formula, symmetry, theory, result
Sc4Ir7P6, Im-3m, r2SCAN, shear modulus of elasticity 71.7 GPa; elastic modulus 193 GPa; Poisson's ratio 0.34; mass density 11.3 g/cm^3; incompressibility K 206 GPa; universal anisotropy index A^U 0.41
ZnZr2Mg2, I4/mmm, r2SCAN, shear modulus of elasticity 36.6 GPa; elastic modulus 92.8 GPa; Poisson's ratio 0.27; mass density 4.77 g/cm^3; incompressibility K 65.7 GPa
K4TlCl5, I4/m, r²SCAN+rVV10, shear modulus of elasticity 10.0 GPa; elastic modulus 26.0 GPa; Poisson's ratio 0.30; mass density 2.91 g/cm^3; incompressibility K 21.7 GPa; universal anisotropy index A^U 3.3
VAg2BaSe3S, P1, r²SCAN+rVV10, shear modulus of elasticity 15.0 GPa; elastic modulus 40.1 GPa; Poisson's ratio 0.34; mass density 5.56 g/cm^3; incompressibility K 39.8 GPa; universal anisotropy index A^U 0.55
La2LiCsS4, Cmcm, r²SCAN+rVV10, shear modulus of elasticity 24 GPa; elastic modulus 61 GPa
Ti3W, P4/mmm, r2SCAN, shear modulus of elasticity 34 GPa; elastic modulus 94 GPa
As2Te2S, R-3m, r²SCAN+D4, shear modulus of elasticity 22 GPa; elastic modulus 54 GPa
La5Sc4, I4/mmm, r2SCAN, shear modulus of elasticity 18.9 GPa; elastic modulus 47.3 GPa; Poisson's ratio 0.25; mass density 5.05 g/cm^3; incompressibility K 31.8 GPa; universal anisotropy index A^U 1.2
Ti2La3O7, Fmmm, r²SCAN+U, shear modulus of elasticity 44.7 GPa; elastic modulus 123 GPa; Poisson's ratio 0.38; mass density 6.47 g/cm^3; incompressibility K 167 GPa; universal anisotropy index A^U 4.1
AgRhMg4, P4/mmm, r2SCAN, shear modulus of elasticity 42.7 GPa; elastic modulus 106 GPa; Poisson's ratio 0.24; mass density 4.74 g/cm^3; incompressibility K 64.5 GPa; universal anisotropy index A^U 1.4
Th3Cr2N6, I4/mmm, r2SCAN, shear modulus of elasticity 125 GPa; elastic modulus 313 GPa
TaNBrCl, C2/m, r²SCAN+rVV10, shear modulus of elasticity 19 GPa; elastic modulus 46 GPa
argyrodite Li6O5PCl, -, r2SCAN, shear modulus of elasticity 29.2 GPa; elastic modulus 76.2 GPa; Poisson's ratio 0.31; mass density 2.26 g/cm^3; incompressibility K 65.6 GPa; universal anisotropy index A^U 0.03
Mn2SrBaO6, P63/mmc, r²SCAN+U, shear modulus of elasticity 78 GPa; elastic modulus 196 GPa
PdMg2F8, C2/m, r2SCAN, shear modulus of elasticity 31.9 GPa; elastic modulus 84.3 GPa; Poisson's ratio 0.32; mass density 4.01 g/cm^3; incompressibility K 78.1 GPa; universal anisotropy index A^U 1.4
C14 Laves phase BaNa2, -, r2SCAN, shear modulus of elasticity 4.8 GPa; elastic modulus 12.1 GPa; Poisson's ratio 0.26; mass density 2.15 g/cm^3; incompressibility K 8.3 GPa; universal anisotropy index A^U 0.17
GaInMgS4, I-4, r2SCAN, shear modulus of elasticity 20.7 GPa; elastic modulus 52.6 GPa; Poisson's ratio 0.27; mass density 3.39 g/cm^3; incompressibility K 38.6 GPa; universal anisotropy index A^U 1.3
Zr6C2NS3, C2/m, r2SCAN, shear modulus of elasticity 93.0 GPa; elastic modulus 235 GPa; Poisson's ratio 0.26; mass density 6.10 g/cm^3; incompressibility K 165 GPa; universal anisotropy index A^U 0.43
Ba6SbTe2I3, C2/m, r²SCAN+rVV10, shear modulus of elasticity 14.8 GPa; elastic modulus 37.8 GPa; Poisson's ratio 0.27; mass density 5.08 g/cm^3; incompressibility K 27.8 GPa; universal anisotropy index A^U 2.9
Pt6NbMg, P4/mmm, r2SCAN, shear modulus of elasticity 101 GPa; elastic modulus 266 GPa; Poisson's ratio 0.31; mass density 17.4 g/cm^3; incompressibility K 234 GPa; universal anisotropy index A^U 0.34
SiF4, I-43m, r2SCAN, shear modulus of elasticity 4 GPa; elastic modulus 10 GPa
YAgTeS, R-3m, r²SCAN+rVV10, shear modulus of elasticity 20.6 GPa; elastic modulus 55.9 GPa; Poisson's ratio 0.36; mass density 5.83 g/cm^3; incompressibility K 65.5 GPa; universal anisotropy index A^U 0.56
Cr3Tb13Ge2Te12, P4mm, r2SCAN, shear modulus of elasticity 34 GPa; elastic modulus 88 GPa
BiCrNbO6, Cmm2, r²SCAN+U, shear modulus of elasticity 83.5 GPa; elastic modulus 218 GPa; Poisson's ratio 0.30; mass density 6.81 g/cm^3; incompressibility K 184 GPa; universal anisotropy index A^U 2.0
HfTi2Ni9, P4/mmm, r2SCAN, shear modulus of elasticity 102 GPa; elastic modulus 264 GPa; Poisson's ratio 0.29; mass density 9.41 g/cm^3; incompressibility K 208 GPa; universal anisotropy index A^U 0.26
Sn2Ni4Ca3, C2/m, r2SCAN, shear modulus of elasticity 30.2 GPa; elastic modulus 79.3 GPa; Poisson's ratio 0.31; mass density 5.39 g/cm^3; incompressibility K 68.3 GPa; universal anisotropy index A^U 1.2
BeZnS2, Cm, r2SCAN, shear modulus of elasticity 47.5 GPa; elastic modulus 120 GPa; Poisson's ratio 0.27; mass density 3.39 g/cm^3; incompressibility K 86.2 GPa; universal anisotropy index A^U 0.17
V5Nd4Si4O22, P-1, r²SCAN+U, shear modulus of elasticity 82.0 GPa; elastic modulus 211 GPa; Poisson's ratio 0.29; mass density 5.28 g/cm^3; incompressibility K 166 GPa; universal anisotropy index A^U 0.29
Mn2Ti4Hf, R-3m, r2SCAN, shear modulus of elasticity 57 GPa; elastic modulus 144 GPa
Zn3Pd2Ni, P4/mmm, r2SCAN, shear modulus of elasticity 54.9 GPa; elastic modulus 148 GPa; Poisson's ratio 0.35; mass density 9.84 g/cm^3; incompressibility K 164 GPa; universal anisotropy index A^U 2.7
GaFe8Nb3, P3m1, r2SCAN, shear modulus of elasticity 81.4 GPa; elastic modulus 209 GPa; Poisson's ratio 0.28; mass density 8.22 g/cm^3; incompressibility K 160 GPa; universal anisotropy index A^U 0.15
Ti2CrTe6, C2/m, r²SCAN+rVV10, shear modulus of elasticity 18.3 GPa; elastic modulus 46.4 GPa; Poisson's ratio 0.27; mass density 6.24 g/cm^3; incompressibility K 30.6 GPa; universal anisotropy index A^U 1.5